The B_Si-C_i associate in c-Si was studied in HSE06, where its binding energy for (B_Si-C_i)• formed from B_Si′ + C_i• + h⁺ (positive if bound) equals 1.97 eV, its binding energy for (B_Si-C_i)× formed from B_Si′ + C_i• (positive if bound) equals 1.82 eV and its binding energy for (B_Si-C_i)′ formed from B_Si′ + C_i× (positive if bound) equals 1.02 eV.